DFT results

Crystal; Symmetry; Functional; Result
ZrHfTiO (zirconium hafnium titanium oxide); Immm; HSEsol; "unit-cell volume 249.6 Å³; number of formula units Z 4"
YAlF6; Fm-3m; r2SCAN; unit-cell volume (Z = 4) 502.4 Å³
Ru₅ZnSi₄ (ruthenium zinc silicide); P4/mmm; r2SCAN; "unit-cell volume 125.6 Å³; number of formula units Z 1"
NaLiC₂ (sodium lithium carbide); Imm2; SevenNet-l3i5 (machine-learned potential); unit cell volume (8 atoms) 124.1 Å³
Bi₂O₅S; P1; r2SCAN+rVV10; conventional cell volume (8 atoms) 112.5 Å³
Ta₂CSi; Pmc2₁; r2SCAN; unit cell volume (Z = 2) 112.1 Å³
NaScIn₂F₆ (sodium scandium indium fluoride); Fm3̄m; r2SCAN+rVV10; "conventional cell volume 616.8 Å³; number of formula units Z 4; volume per atom 15.42 Å³"
Bi₂HgF₁₂ (bismuth mercury fluoride); P1̄; r2SCAN+rVV10; unit cell volume (15 atoms) 217.7 Å³
Ir₂Co₂Sb₄TeSe₃; P1; SOGGA; "unit cell volume 226.1 Å³; number of formula units Z 1; volume per atom 18.84 Å³"
Ni₂PtNpO₈ (nickel platinum neptunium oxide); Cmmm; r2SCAN+U; "cell volume 268.1 Å³; number of formula units Z 2"
Lu₂Ge₂O₇; C2/m; PBEsol; "cell volume 298.4 Å³; number of formula units Z 2"
La₂Pd₂ZnSn intermetallic; Pc; r2SCAN; "volume of the unit cell 286.5 Å³; number of atoms in the cell 12"
FrLiCdSe₂ (francium lithium cadmium selenide); I4̄m2; r2SCAN+rVV10; "volume of the conventional unit cell 286.6 Å³; number of formula units Z 2"
BaAuGaSe3; P4/n; r2SCAN; "unit cell volume (Z = 8) 1318 Å³; volume per atom 27.45 Å³"
LiBa₂LaBe₂C₆O₁₈; C2; r2SCAN; "unit-cell volume 725.4 Å³; number of atoms in the cell 60"
CdHgSSe; P3m1; optB88-vdW; "unit cell volume 114.9 Å³; number of formula units Z 1"
2H-NbLiSe₂; P6₃/mmc; HSE06; cell volume (8 atoms) 143.0 Å³
K₅Ti₃F₁₄ (potassium titanium fluoride); P4/mnc; r2SCAN+U; "unit-cell volume 695.6 Å³; number of atoms in the cell 44; volume per atom 15.81 Å³"
ullmannite-type IrSbSe; P2₁3; HSE06; volume of the unit cell (12 atoms) 237.4 Å³
hcp In; -; PBEsol; volume of the conventional unit cell (2 atoms) 50.78 Å³
MgInF6; Fm-3m; r2SCAN; "volume of the conventional unit cell 523.6 Å³; number of formula units Z 4"
Ag7Cu2; C2/m; r2SCAN; "cell volume 288.1 Å³; number of formula units Z 2"
Be10ZnCdO12; P1; MACE-MPA-0 (machine-learned potential); "unit cell volume 196.3 Å³; number of formula units Z 1"
Cd4S3Se; Pmn21; r2SCAN; "volume of the conventional unit cell (16 atoms) 419.5 Å³; volume per atom 26.22 Å³"